With MACE-MPA-0+D3(BJ) (machine-learned potential), we obtain for Ag2CdSiTe4 in I-42m, no. 121 a lowest q = 0 optical phonon frequency ν_opt (minus sign if imaginary) of 28.35 1/cm.

Calculations on Mg11Au4In9 in Cmmm, no. 65 with r2SCAN yield a Bader volume averaged over Mg sites of 7.0 Å³, a Bader volume averaged over Au sites of 32.7 Å³ and a Bader volume averaged over In sites of 33.5 Å³.

With r2SCAN, we obtain for a hole trapped by its own lattice distortion in BaZr(BO3)2 in R-3, no. 148 an E_ST of 0.74 eV, a level energy relative to the VBM (E − E_VBM) of 2.05 eV and a strain energy of the distorted lattice of 1.31 eV.

With r2SCAN, we obtain for Ba2NiPt6P in R-3m, no. 166 a calculated VBM–CBM gap of 0.00 eV.